KNO2 (Cm) was studied in r2SCAN, where its Fröhlich polaron constant α of conduction electrons equals 15.1, its hole Fröhlich parameter α_h equals 12.7 and its average ħω_LO equals 32 meV.

fergusonite LuNbO4 was studied in r2SCAN, where its Fröhlich polaron constant α of conduction electrons equals 3.93, its electron polaron binding energy equals 279 meV, its hole Fröhlich parameter α_h equals 3.96, its polaron binding energy for holes equals 281 meV and its average ħω_LO equals 67 meV.

BaMg5As4 (P-3m1) was studied in r2SCAN, where its Fröhlich polaron constant α of conduction electrons equals 1.11, its electron polaron binding energy equals 31 meV, its polaron effective mass m*_p (electron) equals 0.57 m_0, its hole Fröhlich parameter α_h equals 0.962, its polaron binding energy for holes equals 26 meV and its m* (hole polaron) equals 0.37 m_0.

CaLaAgTe3 (P21/m) was studied in r2SCAN+rVV10 and r2SCAN, where its Fröhlich polaron constant α of conduction electrons equals 0.940, its electron polaron binding energy equals 19 meV, its polaron effective mass m*_p (electron) equals 0.49 m_0, its hole Fröhlich parameter α_h equals 1.03, its polaron binding energy for holes equals 21 meV and its m* (hole polaron) equals 0.57 m_0.

Mg2ScSbO6 (R3) was studied in r2SCAN, where its Fröhlich polaron constant α of conduction electrons equals 1.79, its electron polaron binding energy equals 151 meV, its polaron effective mass m*_p (electron) equals 0.74 m_0 and its average ħω_LO equals 82 meV.

KCuTe (P63/mmc) was studied in r2SCAN+rVV10 and r2SCAN, where its Fröhlich polaron constant α of conduction electrons equals 0.444, its electron polaron binding energy equals 8.7 meV, its polaron effective mass m*_p (electron) equals 0.15 m_0, its hole Fröhlich parameter α_h equals 0.753, its polaron binding energy for holes equals 15 meV and its m* (hole polaron) equals 0.48 m_0.

Within r2SCAN, CaSn2O5 (P-1) is found to have a Fröhlich polaron constant α of conduction electrons of 1.72, an electron polaron binding energy of 101 meV, a polaron effective mass m*_p (electron) of 0.46 m_0 and an average ħω_LO of 57 meV.

Li2ZrTeO6 (R3) was studied in r2SCAN, where its Fröhlich polaron constant α of conduction electrons equals 2.43, its electron polaron binding energy equals 193 meV, its polaron effective mass m*_p (electron) equals 1.3 m_0, its hole Fröhlich parameter α_h equals 5.55 and its average ħω_LO equals 77 meV.